First-principles data

compound & space group & case & method & remark & result \\
\hline
CoO$_2$H & R$\bar{3}$m & conduction electrons & HSE06 with spin–orbit coupling & - & absolute Seebeck coefficient S(T = 600 K) at doping level N = 1e+18 cm⁻³ -767 uV/K; absolute Seebeck coefficient S(T = 600 K) at doping level N = 1e+19 cm⁻³ -569 uV/K; absolute Seebeck coefficient S(T = 600 K) at doping level N = 1e+20 cm⁻³ -372 uV/K; absolute Seebeck coefficient S(T = 600 K) at doping level N = 1e+21 cm⁻³ -186 uV/K \\
SrB$_2$O$_4$ & Pbcn & holes & r²SCAN with spin–orbit coupling & - & absolute Seebeck coefficient S(T = 600 K) at doping level N = 1e+18 cm⁻³ 784 uV/K; absolute Seebeck coefficient S(T = 600 K) at doping level N = 1e+19 cm⁻³ 585 uV/K; absolute Seebeck coefficient S(T = 600 K) at doping level N = 1e+20 cm⁻³ 387 uV/K; absolute Seebeck coefficient S(T = 600 K) at doping level N = 1e+21 cm⁻³ 194 uV/K \\
SnP2O7 & P-1 & holes & HSE06 with spin–orbit coupling & The holes are so heavy that they may hop rather than move in bands, which the calculation assumes & absolute Seebeck coefficient S(T = 600 K) at doping level N = 1e+18 cm⁻³ 808 uV/K; absolute Seebeck coefficient S(T = 600 K) at doping level N = 1e+19 cm⁻³ 609 uV/K; absolute Seebeck coefficient S(T = 600 K) at doping level N = 1e+20 cm⁻³ 411 uV/K; absolute Seebeck coefficient S(T = 600 K) at doping level N = 1e+21 cm⁻³ 217 uV/K \\
Ba$_2$PtH$_6$ & Cmce & holes & HSE06 with spin–orbit coupling & - & absolute Seebeck coefficient S(T = 600 K) at doping level N = 1e+18 cm⁻³ 766 uV/K; absolute Seebeck coefficient S(T = 600 K) at doping level N = 1e+19 cm⁻³ 568 uV/K; absolute Seebeck coefficient S(T = 600 K) at doping level N = 1e+20 cm⁻³ 369 uV/K; absolute Seebeck coefficient S(T = 600 K) at doping level N = 1e+21 cm⁻³ 164 uV/K \\
austinite (CaZn(AsO$_4$)(OH)) & - & holes & r²SCAN with spin–orbit coupling & - & absolute Seebeck coefficient S(T = 600 K) at doping level N = 1e+18 cm⁻³ 757 uV/K; absolute Seebeck coefficient S(T = 600 K) at doping level N = 1e+19 cm⁻³ 558 uV/K; absolute Seebeck coefficient S(T = 600 K) at doping level N = 1e+20 cm⁻³ 360 uV/K; absolute Seebeck coefficient S(T = 600 K) at doping level N = 1e+21 cm⁻³ 159 uV/K \\
brownmillerite Ba$_2$In$_2$O$_5$ & - & conduction electrons & r²SCAN with spin–orbit coupling & - & absolute Seebeck coefficient S(T = 600 K) at doping level N = 1e+18 cm⁻³ -421 uV/K; absolute Seebeck coefficient S(T = 600 K) at doping level N = 1e+19 cm⁻³ -230 uV/K; absolute Seebeck coefficient S(T = 600 K) at doping level N = 1e+20 cm⁻³ -80 uV/K \\
CuNbO$_3$ & P2$_1$/c & holes & HSE06 with spin–orbit coupling & - & absolute Seebeck coefficient S(T = 600 K) at doping level N = 1e+18 cm⁻³ 784 uV/K; absolute Seebeck coefficient S(T = 600 K) at doping level N = 1e+19 cm⁻³ 586 uV/K; absolute Seebeck coefficient S(T = 600 K) at doping level N = 1e+20 cm⁻³ 388 uV/K; absolute Seebeck coefficient S(T = 600 K) at doping level N = 1e+21 cm⁻³ 192 uV/K \\
Ba2ScInS5 & Cmc21 & holes & r²SCAN with spin–orbit coupling & - & absolute Seebeck coefficient S(T = 600 K) at doping level N = 1e+18 cm⁻³ 695 uV/K; absolute Seebeck coefficient S(T = 600 K) at doping level N = 1e+19 cm⁻³ 497 uV/K; absolute Seebeck coefficient S(T = 600 K) at doping level N = 1e+20 cm⁻³ 304 uV/K; absolute Seebeck coefficient S(T = 600 K) at doping level N = 1e+21 cm⁻³ 137 uV/K \\